Calculated properties

With r2SCAN, we obtain for La2Pd5Pt5 (space group Pmmm) a rigidity modulus of 63.2 GPa, a modulus of elasticity of 168 GPa, a Poisson coefficient of 0.33, a theoretical density of 13.4 g/cc, a bulk modulus under hydrostatic loading of 168 GPa and an elastic anisotropy index Aᵁ of 0.07.
Calculations on Ca5ZnGa4 (space group P4/mmm) with r2SCAN yield a bulk elastic modulus of 41 GPa.
With r²SCAN+rVV10, we obtain for EuRh3B (space group Pm-3m) a net spin moment of 1.1 μB/atom.
With r2SCAN, we obtain for the (10-14) face of tetratin triphosphide (Sn4P3) (space group R-3m) (Sn termination above P) a γ_surf of 0.4 J/m².
With BLYP, we obtain for Hf2Nb2Al3 (space group P6/mmm) a near-Fermi-level density of states (DOS, window half-width ≈ 0.2 eV) of 0.864 states/eV per atom.
Calculations on HfZrCu2SnSiP2 (space group Pmm2) (1:1 superlattice) with MS1 (remark: doubtful: it includes the strain energy of another functional's geometry) yield a formation energy from the elements of -0.5 eV/atom.
Calculations on Ti2AuN (space group Cmcm) with r2SCAN yield an unscreened free-carrier plasma energy ħω_p of 2.99 eV, a minimum unscreened plasma energy over polarizations of 2.42 eV, an energy of the lowest plasmon mode of 13.12 eV, a solar absorptance α_s (opaque) of 43 %, a daylight transmittance of a 10 nm film of 22 % and a width of the energy range where the principal components of Re ε differ in sign of 0.00 eV.
With RPBE, we obtain for Sr2SnS3F2 (space group Pnma) a calculated energy gap of 2.2 eV. Experiment gives Sr2SnS3F2 (orthorhombic) a band gap of 3.06 eV.
With r²SCAN+U+rVV10, we obtain for Tl23Cu8MoBr48 (space group P-1) (remark: the magnetic order is undecided) a maximum local magnetic moment of 2.32 μB, a saturation magnetization of 0.01 T and a lowest energy among non-FM spin configurations, referenced to FM of 0.0 meV per magnetic atom.
With r2SCAN, we obtain for ScAl2 (space group P63/mmc) a colour parameter L* of 81, a redness (a*) of 0.00, a b* value of 3 and a CIELAB chroma C* of 3.
Calculations on Cu5ZnGa2 (space group I4/mmm) with r2SCAN yield an imaginary part of the interband dielectric function at 0.5 eV of 35, an imaginary part of the interband dielectric function at 0.75 eV of 23, an imaginary part of the interband dielectric function at 1 eV of 8.3, an imaginary part of the interband dielectric function at 1.25 eV of 7.1, an imaginary part of the interband dielectric function at 1.5 eV of 13 and an imaginary part of the interband dielectric function at 2 eV of 15.
With r2SCAN, we obtain for Ni12CuGa3 (space group P4/mmm) a site-resolved magnetic moment (Cu) of 0.08 μB.
With PBEsol, we obtain for MnFe2Co4Pt2 (space group P3m1) (remark: without LO-TO splitting) an ω_max(Γ) of 275 cm-1.
Calculations on 54.3SrO·30.1SiO2·11.6Al2O3·4Y2O3 glass with a learned potential yield a mass per unit volume of 3.758 g/cc, an atomic density (N) of 65.768 atoms/nm³ and a mean coordination of the cations of 5.480.
With r²SCAN shifted to the HSE06 gap, we obtain for YNb3Se6 (space group P63/mcm) an ordinary refractive index at 589 nm of 4.86 and a refractive index n_c at 589 nm of 3.48.
With r2SCAN, we obtain for the (11-20) face of AlGeO3 (space group P-31m) (2 O termination above O) an out-of-plane displacement of outer oxygen atoms (positive away from the slab centre) of 0.04 Å.